First-principles data

Task: estimate the r²SCAN result for Ta3Rh3Pd2 (Pmmm, orthorhombic).
Answer: elastic tensor component C11 377 GPa, elastic tensor component C12 198 GPa, elastic tensor component C13 186 GPa, elastic tensor component C22 328 GPa, elastic tensor component C23 220 GPa and elastic tensor component C33 329 GPa

Q: What does r²SCAN give for Ca3Y5 (P4/mmm, tetragonal)?
A: The elastic tensor component C11 is 66.6 GPa, the elastic tensor component C12 is -4.4 GPa, the elastic tensor component C13 is 21.6 GPa, the elastic tensor component C33 is 46.0 GPa, the elastic tensor component C44 is 25.6 GPa and the elastic tensor component C66 is 12.9 GPa.

Q: What does r²SCAN give for V3FeAs4 (Pm)?
A: The elastic tensor component C11 is 163 GPa, the elastic tensor component C12 is 79.7 GPa, the elastic tensor component C13 is 79.3 GPa, the elastic tensor component C22 is 130 GPa, the elastic tensor component C23 is 54.0 GPa and the elastic tensor component C33 is 176 GPa.

Task: estimate the r²SCAN result for YPdAl3 (Pnma, orthorhombic).
Answer: elastic tensor component C11 178 GPa, elastic tensor component C12 56.7 GPa, elastic tensor component C13 63.8 GPa, elastic tensor component C22 171 GPa, elastic tensor component C23 68.8 GPa and elastic tensor component C33 164 GPa